Calculated properties

YCuHfS4 [Imma]
functional: r²SCAN + SOC
remark: The undoped crystal's own electrons and holes change the coefficient by 10 μV/K or more up to 10¹⁹ per cm³ at 600 K and up to 10²⁰ at 900 K, and the second set's often at heavier doping and lower temperature too. Those values, of which some even have their sign reversed, hang on the gap, and on giving electrons and holes the same relaxation time. r2SCAN usually makes a gap too narrow. HSE06 gives these bands a gap of 0.99 eV
undoped conductivity over relaxation time (a, 300 K): 0.0082 ×10¹⁸ per Ω m s
undoped conductivity over relaxation time (a, 600 K): 0.28 ×10¹⁸ per Ω m s
undoped conductivity over relaxation time (a, 900 K): 1.2 ×10¹⁸ per Ω m s
undoped conductivity over relaxation time (b, 300 K): 0.0046 ×10¹⁸ per Ω m s
undoped conductivity over relaxation time (b, 600 K): 0.19 ×10¹⁸ per Ω m s
undoped conductivity over relaxation time (b, 900 K): 0.91 ×10¹⁸ per Ω m s

Ba<sub>5</sub>Ti<sub>2</sub>N<sub>6</sub> [P-1, #2]
functional: r²SCAN + SOC
undoped conductivity over relaxation time (900 K): 0.00012 ×10¹⁸ per Ω m s

BaSrAg<sub>2</sub>As<sub>2</sub> [P-3m1, #164]
functional: HSE06 + SOC
undoped conductivity over relaxation time (a, 300 K): 3.3e-05 ×10¹⁸ per Ω m s
undoped conductivity over relaxation time (a, 600 K): 0.021 ×10¹⁸ per Ω m s
undoped conductivity over relaxation time (a, 900 K): 0.29 ×10¹⁸ per Ω m s
undoped conductivity over relaxation time (c, 300 K): 6e-06 ×10¹⁸ per Ω m s
undoped conductivity over relaxation time (c, 600 K): 0.0033 ×10¹⁸ per Ω m s
undoped conductivity over relaxation time (c, 900 K): 0.046 ×10¹⁸ per Ω m s

ZrNiSi [Pnma]
functional: r²SCAN + SOC
remark: The undoped crystal's own electrons and holes change the coefficient by 10 μV/K or more up to 10²¹ per cm³ at 300 K, up to 10²¹ at 600 K and up to 10²¹ at 900 K, and the second set's often at heavier doping and lower temperature too. Those values, of which some even have their sign reversed, hang on the overlap, and on giving electrons and holes the same relaxation time. HSE06 gives these bands no gap
undoped conductivity over relaxation time (c, 300 K): 28 ×10¹⁸ per Ω m s
undoped conductivity over relaxation time (c, 600 K): 35 ×10¹⁸ per Ω m s
undoped conductivity over relaxation time (c, 900 K): 46 ×10¹⁸ per Ω m s

BaLaAuTeSe<sub>2</sub> [Cmcm, #63]
functional: HSE06 + SOC
undoped conductivity over relaxation time (a, 900 K): 0.00047 ×10¹⁸ per Ω m s
undoped conductivity over relaxation time (b, 900 K): 5.9e-05 ×10¹⁸ per Ω m s
undoped conductivity over relaxation time (c, 900 K): 0.00020 ×10¹⁸ per Ω m s

Ba<sub>3</sub>SnP<sub>3</sub> [P2<sub>1</sub>/c, #14]
functional: r²SCAN + SOC
remark: The undoped crystal's own electrons and holes change the coefficient by 10 μV/K or more up to 10¹⁸ per cm³ at 900 K, and the second set's often at heavier doping and lower temperature too. Those values hang on the gap, and on giving electrons and holes the same relaxation time. r2SCAN usually makes a gap too narrow. HSE06 gives these bands a gap of 1.37 eV
undoped conductivity over relaxation time (best conducting, 600 K): 0.00052 ×10¹⁸ per Ω m s
undoped conductivity over relaxation time (best conducting, 900 K): 0.024 ×10¹⁸ per Ω m s
undoped conductivity over relaxation time (second, 600 K): 0.00027 ×10¹⁸ per Ω m s
undoped conductivity over relaxation time (second, 900 K): 0.014 ×10¹⁸ per Ω m s
undoped conductivity over relaxation time (third, 600 K): 0.00011 ×10¹⁸ per Ω m s
undoped conductivity over relaxation time (third, 900 K): 0.0051 ×10¹⁸ per Ω m s

LaIrO3 [Pnma]
functional: r²SCAN + SOC
remark: The undoped crystal's own electrons and holes change the coefficient by 10 μV/K or more up to 10¹⁹ per cm³ at 900 K, and the second set's often at heavier doping and lower temperature too. Those values hang on the gap, and on giving electrons and holes the same relaxation time. r2SCAN usually makes a gap too narrow. HSE06 gives these bands a gap of 2.16 eV
undoped conductivity over relaxation time (600 K): 0.00044 ×10¹⁸ per Ω m s
undoped conductivity over relaxation time (900 K): 0.024 ×10¹⁸ per Ω m s

marcasite-type iron diselenide
functional: r²SCAN + SOC
remark: The undoped crystal's own electrons and holes change the coefficient by 10 μV/K or more up to 10¹⁸ per cm³ at 600 K and up to 10¹⁹ at 900 K, and the second set's often at heavier doping and lower temperature too. Those values hang on the gap, and on giving electrons and holes the same relaxation time. r2SCAN usually makes a gap too narrow
undoped conductivity over relaxation time (600 K): 0.0055 ×10¹⁸ per Ω m s
undoped conductivity over relaxation time (900 K): 0.14 ×10¹⁸ per Ω m s

Ba<sub>2</sub>Mg<sub>2</sub>As<sub>2</sub>O [C2/m, #12]
functional: r²SCAN + SOC
undoped conductivity over relaxation time (best conducting, 900 K): 0.0011 ×10¹⁸ per Ω m s
undoped conductivity over relaxation time (second, 900 K): 0.00043 ×10¹⁸ per Ω m s
undoped conductivity over relaxation time (third, 900 K): 0.00034 ×10¹⁸ per Ω m s

HgZnTe2 [P-4m2]
functional: HSE06 + SOC
undoped conductivity over relaxation time (600 K): 0.0030 ×10¹⁸ per Ω m s
undoped conductivity over relaxation time (900 K): 0.051 ×10¹⁸ per Ω m s

Cu2CdSiTeS3 [Cm]
functional: HSE06 + SOC
undoped conductivity over relaxation time (best conducting, 900 K): 0.00027 ×10¹⁸ per Ω m s
undoped conductivity over relaxation time (second, 900 K): 0.00017 ×10¹⁸ per Ω m s
undoped conductivity over relaxation time (third, 900 K): 0.00014 ×10¹⁸ per Ω m s

Ba<sub>8</sub>As<sub>5</sub>F [I-4, #82]
functional: HSE06 + SOC
undoped conductivity over relaxation time (900 K): 0.00091 ×10¹⁸ per Ω m s

PdS2 [C2/m]
functional: HSE06 + SOC
undoped conductivity over relaxation time (best conducting, 600 K): 0.0051 ×10¹⁸ per Ω m s
undoped conductivity over relaxation time (best conducting, 900 K): 0.13 ×10¹⁸ per Ω m s
undoped conductivity over relaxation time (second, 600 K): 0.0034 ×10¹⁸ per Ω m s
undoped conductivity over relaxation time (second, 900 K): 0.095 ×10¹⁸ per Ω m s
undoped conductivity over relaxation time (third, 600 K): 0.0016 ×10¹⁸ per Ω m s
undoped conductivity over relaxation time (third, 900 K): 0.044 ×10¹⁸ per Ω m s

AlSnSe [R-3m, #166]
functional: r²SCAN + SOC
remark: The undoped crystal's own electrons and holes change the coefficient by 10 μV/K or more up to 10²⁰ per cm³ at 300 K, up to 10²⁰ at 600 K and up to 10²¹ at 900 K, and the second set's often at heavier doping and lower temperature too. Those values, of which some even have their sign reversed, hang on the overlap, and on giving electrons and holes the same relaxation time. r2SCAN can close a real gap. HSE06 gives these bands no gap
undoped conductivity over relaxation time (a, 300 K): 81 ×10¹⁸ per Ω m s
undoped conductivity over relaxation time (a, 600 K): 88 ×10¹⁸ per Ω m s
undoped conductivity over relaxation time (a, 900 K): 95 ×10¹⁸ per Ω m s
undoped conductivity over relaxation time (c, 300 K): 13 ×10¹⁸ per Ω m s
undoped conductivity over relaxation time (c, 600 K): 12 ×10¹⁸ per Ω m s
undoped conductivity over relaxation time (c, 900 K): 13 ×10¹⁸ per Ω m s

HfGeSe [P4/nmm, #129]
functional: HSE06 + SOC
undoped conductivity over relaxation time (300 K): 83 ×10¹⁸ per Ω m s
undoped conductivity over relaxation time (600 K): 130 ×10¹⁸ per Ω m s
undoped conductivity over relaxation time (900 K): 170 ×10¹⁸ per Ω m s

Ba<sub>3</sub>ThSe<sub>7</sub> [Imm2, #44]
functional: r²SCAN + SOC
remark: The undoped crystal's own electrons and holes change the coefficient by 10 μV/K or more up to 10¹⁹ per cm³ at 900 K, and the second set's often at heavier doping and lower temperature too. Those values hang on the gap, and on giving electrons and holes the same relaxation time. r2SCAN usually makes a gap too narrow. HSE06 gives these bands a gap of 1.72 eV
undoped conductivity over relaxation time (a, 600 K): 0.00053 ×10¹⁸ per Ω m s
undoped conductivity over relaxation time (a, 900 K): 0.043 ×10¹⁸ per Ω m s
undoped conductivity over relaxation time (b, 600 K): 4.9e-05 ×10¹⁸ per Ω m s
undoped conductivity over relaxation time (b, 900 K): 0.0026 ×10¹⁸ per Ω m s
undoped conductivity over relaxation time (c, 600 K): 7e-05 ×10¹⁸ per Ω m s
undoped conductivity over relaxation time (c, 900 K): 0.0045 ×10¹⁸ per Ω m s